* Cu2GeSeS2 in Cmc21, #36: DFT (r2SCAN) unit-cell volume (24 atoms) 463.9 Å³
* Ti4Nb2CN in P-3m1, #164: DFT (r2SCAN) unit cell volume (Z = 1) 113.2 Å³
* Al2NP in Pmc21: DFT-PBE unit cell volume 120.0 Å³, number of atoms in the cell 8, volume per atom 15.00 Å³
* WRu3CoSi5 in P4mm, #99: PET-OMat-S (machine-learned potential) conventional cell volume 126.3 Å³, number of atoms in the cell 10, volume per atom 12.63 Å³
* Mo3SSe4Te in Cm, #8: PET-OMat-S+D3(BJ) (machine-learned potential) volume of the conventional unit cell 363.8 Å³, number of formula units Z 2
* SrMg4 in I4/m: DFT (r2SCAN) unit cell volume (10 atoms) 279.7 Å³
* Hf2Zr3N4 in P-3m1, #164: DFT (r2SCAN) cell volume (9 atoms) 119.2 Å³
* PtAuInBi in P21/m, #11: DFT (r2SCAN) unit cell volume (8 atoms) 177.7 Å³
* YNiAl4 in Cmcm: DFT (r2SCAN) cell volume V 409.2 Å³, number of atoms in the cell 24
* ZrIn6 in Fm-3m, #225: hybrid DFT (HSE06) unit-cell volume (Z = 4) 700.9 Å³, volume per atom 25.03 Å³
* Pt3Cd3Sn2 in Pmm2, #25: DFT-PBE unit cell volume (Z = 1) 161.3 Å³
* K2NiF4-type K2MgF4: SevenNet-l3i5 (machine-learned potential) volume of the conventional unit cell 217.1 Å³, number of atoms in the cell 14, volume per atom 15.51 Å³
* InAlPAs in R3m, #160: SCAN unit cell volume (hexagonal axes) 289.2 Å³, number of formula units Z 3
* Rb2PdOSe in Imm2, #44: DFT (r2SCAN) unit cell volume (10 atoms) 240.5 Å³, volume per atom 24.05 Å³
* MgPbSe2 in Pmn21, #31: hybrid DFT (HSE06) unit cell volume (8 atoms) 219.1 Å³
* Ba4CoCuSi6 in Fmm2, #42: SevenNet-0 (machine-learned potential) unit cell volume 1203 Å³, number of formula units Z 4, volume per atom 25.06 Å³
* ScInO3 in Pm-3m, #221: SevenNet-0 (machine-learned potential) unit cell volume 67.88 Å³, number of atoms in the cell 5
* MgO in Fm-3m, #225: PBE+D3(BJ) volume of the unit cell (8 atoms) 76.70 Å³, volume per atom 9.588 Å³
* Sc2GeSiO7 in Cm, #8: DFT-PBEsol unit-cell volume (Z = 2) 262.2 Å³
* KPaO3 in Pm-3m: DFT (r2SCAN) volume of the conventional unit cell (5 atoms) 82.70 Å³
* MoCrFe4 in F-43m, #216: DFT (r2SCAN) conventional cell volume 307.4 Å³, number of formula units Z 4
* BaSrAg2Sb2 in P-3m1: DFT-PBEsol cell volume V 173.0 Å³, number of formula units Z 1
* CsMnCl3·2H2O in Pcca: r2SCAN+U volume of the conventional unit cell 760.3 Å³, number of formula units Z 4
* Nb2MoGa2 in P4/mbm, #127: DFT-PBEsol cell volume V (10 atoms) 158.5 Å³